Calculated properties

Within DFT-r2SCAN, Ca3RhIn (space group Fmmm) is found to have an elastic constant (C11) of 81.0 GPa, an elastic constant (C12) of 25.6 GPa, an elastic constant (C13) of 26.2 GPa, an elastic constant (C22) of 62.1 GPa, an elastic constant (C23) of 22.4 GPa and an elastic constant (C33) of 70.3 GPa. Ca₂MnO₆V (space group No. 11) was studied in r2SCAN+U (remark: has imaginary modes; without LO-TO splitting), where its top optical phonon equals 781 cm-1. Within r2SCAN+U+rVV10, TlTiVCl6 (space group C2/c) is found to have an electron density of states mass of 11 m_e, an effective density of conduction states at 300 K of 8.6e+20 per cm³, a distance to the next conduction band of its spin of 0.00 eV, a hole mass of 25 m_e, a hole density of states mass of 12 m_e and an effective density of valence states at 300 K of 9.9e+20 per cm³. Within SCAN+rVV10, a substitutional indium impurity at the scandium site (In_{Sc}) (8-fold site) in Sc₅Si₃ (space group No. 193) (1 of 30 replaced) is found to have a density of states within about 0.4 eV of the Fermi level of 0.605 states/eV per atom.